First-principles data

Within r2SCAN+rVV10, Fe_Pd in CsCl-type PdIn (1/16 substitution) is found to have a substitution energy E_sub of 1.74 eV.
Within DFT-LDA, Cu_Mn in monoclinic Na2MnTiS4 (space group No. 10) (1/4 substitution) (remark: doubtful: it includes the strain energy of another functional's geometry) is found to have a substitution energy E_sub of 1.14 eV.
Within PET-OMat-S (machine-learned potential), Ag_Zn in orthorhombic AuCu2Zn (space group No. 25) (1/8 substitution) is found to have a substitution energy E_sub of 0.47 eV.
Within HSE06 hybrid DFT, Te_As in monoclinic Zn2Si2P3As (space group No. 5) (1/4 substitution) (remark: doubtful: it includes the strain energy of another functional's geometry) is found to have a substitution energy E_sub of 1.58 eV.
Ge_Rh in tetragonal VRh (space group No. 123) (1/16 substitution) was studied in r2SCAN+rVV10+SOC, where its substitution energy E_sub equals -0.22 eV.
Within r2SCAN+rVV10, Lu_Ba in tetragonal perovskite BaTiO3 (1/8 substitution) (remark: doubtful: it includes the strain energy of another functional's geometry) is found to have a substitution energy E_sub of 0.29 eV.
Al_Sb in rhombohedral Sb (space group No. 166) (1/32 substitution) was studied in r2SCAN meta-GGA, where its substitution energy E_sub equals 0.28 eV.
Sb_Te (site 2 of 3) in triclinic Mo4S2Se3Te3 (space group No. 1) (1/6 substitution) was studied in r2SCAN+rVV10+SOC (remark: doubtful: it includes the strain energy of another functional's geometry), where its substitution energy E_sub equals 1.17 eV.
Within GGA-PBEsol, a vanadium-for-strontium substitution in tetragonal SrTiO3 (space group No. 140) (1/8 substitution) is found to have a substitution energy E_sub of 5.74 eV.
Within TM, Sn_Si in monoclinic Be2Si2P3As (space group No. 5) (1/16 substitution) (remark: doubtful: it includes the strain energy of another functional's geometry) is found to have a substitution energy E_sub of 0.70 eV.
Ga_Zn (site 2 of 3) in monoclinic ScHf2Zn9 (space group No. 12) (1/27 substitution) was studied in HSE06 hybrid DFT, where its substitution energy E_sub equals -0.16 eV.
Within HSE06 hybrid DFT, Zr_La in hexagonal La3HfSb5 (space group No. 193) (1/12 substitution) (remark: doubtful: it includes the strain energy of another functional's geometry) is found to have a substitution energy E_sub of 2.20 eV.
Within optB88-vdW, Zn substituting for Cd (site 2 of 4) in MgCd4S2Se3 (space group Cm) (1 in 12) (remark: doubtful: it includes the strain energy of another functional's geometry) is found to have a substitution energy E_sub of -0.15 eV.
Mo_Ta in trigonal Ta2WN3 (space group No. 157) (1/12 substitution) was studied in r2SCAN meta-GGA (remark: doubtful: the cells may differ in a second way, such as a distortion that only some of them made, so their differences needn't come from the stated change), where its substitution energy E_sub equals 2.08 eV.
Ge_Si in orthorhombic Nb5Si2P (space group No. 69) (1/8 substitution) was studied in SOGGA11 (remark: doubtful: it includes the strain energy of another functional's geometry), where its substitution energy E_sub equals 0.36 eV.
Within HSE06 hybrid DFT, Nb substituting for Ti in Ti2ZnN (space group P63/mmc) (1 in 16) is found to have a substitution energy E_sub of 0.89 eV.
Se_P in monoclinic B2PAs (space group No. 8) (+1.2% biaxial strain in the (10-10) plane (cubic {211}), 1 in 9 substituted) was studied in MACE-MPA-0 (machine-learned potential), where its substitution energy E_sub equals 1.15 eV.
Within r2SCAN+D4, Se_P (site 2 of 2) in tetragonal Sr8AuP5 (space group No. 82) (1/10 substitution) is found to have a substitution energy E_sub of -1.34 eV.
Within GGA-PBEsol, Bi_Nb (site 1 of 3) in hexagonal Nb6CN5 (space group No. 187) (1/24 substitution) is found to have a substitution energy E_sub of 6.44 eV.
Within r2SCAN meta-GGA, Sn_Sb in orthorhombic InGa3P3Sb (space group No. 25) (1/4 substitution) is found to have a substitution energy E_sub of 0.50 eV.
La_Ca in cubic Ba7Ca (space group No. 225) (1/4 substitution) was studied in PET-OMat-S (machine-learned potential), where its substitution energy E_sub equals 0.60 eV.
Br_Se in tetragonal Ga2Se2Te (space group No. 109) (1/16 substitution) was studied in GGA-PBEsol (remark: doubtful), where its substitution energy E_sub equals 0.94 eV.
Within PET-OMat-S (machine-learned potential), Co_Rh in cubic Ti5Rh3 (space group No. 229) (1/12 substitution) is found to have a substitution energy E_sub of 1.00 eV.
In_Ga in tetragonal Mg5GaSn (space group No. 123) (1/8 substitution) was studied in SG4, where its substitution energy E_sub equals 0.40 eV.
Sn_In in rhombohedral InGeTe (space group No. 166) (1/8 substitution) was studied in MACE-MPA-0+D3(BJ) (machine-learned potential), where its substitution energy E_sub equals 0.29 eV.
P substituting for N (site 3 of 5) in InGa5N5Sb (space group P3m1) (1 in 15) was studied in r2SCAN+SOC, where its substitution energy E_sub equals 1.17 eV.
Na_Mg in cubic Mg6TiO8 (space group No. 225) (1/24 substitution) was studied in r2SCAN+rVV10, where its substitution energy E_sub equals 4.68 eV.
Bi_Sb in rhombohedral NiSnSb (space group No. 166) (1/8 substitution) was studied in r2SCAN meta-GGA, where its substitution energy E_sub equals 0.19 eV.
Ga_Pb in hexagonal Th5Pb3 (space group No. 193) (1/12 substitution) was studied in HSE06 hybrid DFT, where its substitution energy E_sub equals 0.14 eV.
As_O (site 2 of 3) in orthorhombic BaSn2O3 (space group No. 29) (1/12 substitution) was studied in r2SCAN meta-GGA, where its substitution energy E_sub equals 4.27 eV.
Within r2SCAN meta-GGA, Re_Ru in layered perovskite Sr2RuO4 (1/5 substitution) (remark: doubtful: the cells may be in different spin or electronic states, so their differences needn't come from the stated change) is found to have a substitution energy E_sub of -2.90 eV.
Within r2SCAN-L, Pb_Bi in cubic Ba4ScBi3O12 (space group No. 229) (1/6 substitution) (remark: doubtful: it includes the strain energy of another functional's geometry) is found to have a substitution energy E_sub of 0.17 eV.